{"formula": "monoclinic Cu2CdSiSe3S", "sg": "Cm", "xc": "ensemble Monte Carlo (on r²SCAN's valleys corrected by HSE06)", "electron velocity roll-off from the peak field Ep to 2E_p [%]": 23, "maximum electron drift velocity [10⁷ cm/s]": 1.62, "E-field to attain 90% of max. electron velocity [kV/cm]": 19, "μe along the field (Monte Carlo) [cm²/Vs]": 960, "field strength at which the electron drift velocity vd peaks [kV/cm]": 25, "mean electron energy ⟨E⟩ (F = 100 kV/cm) [eV]": 0.721}
{"formula": "tetragonal KCdAs", "sg": "P4/nmm", "xc": "ensemble Monte Carlo (on r²SCAN's valleys corrected by HSE06)", "electron velocity roll-off from the peak field Ep to 2E_p [%]": 26, "maximum electron drift velocity [10⁷ cm/s]": 1.35, "E-field to attain 90% of max. electron velocity [kV/cm]": 14, "μe along the field (Monte Carlo) [cm²/Vs]": 910, "field strength at which the electron drift velocity vd peaks [kV/cm]": 19, "average electron velocity over the first 50 nm at 100 kV/cm [10⁷ cm/s]": 3.65}
{"formula": "SrGa2Te4", "sg": "Cccm", "xc": "ensemble Monte Carlo (on r²SCAN's valleys corrected by HSE06)", "electron velocity roll-off from the peak field Ep to 2E_p [%]": 24, "maximum electron drift velocity [10⁷ cm/s]": 0.96, "E-field to attain 90% of max. electron velocity [kV/cm]": 26, "μe along the field (Monte Carlo) [cm²/Vs]": 360, "field strength at which the electron drift velocity vd peaks [kV/cm]": 35, "mean electron energy ⟨E⟩ (F = 20 kV/cm) [eV]": 0.075}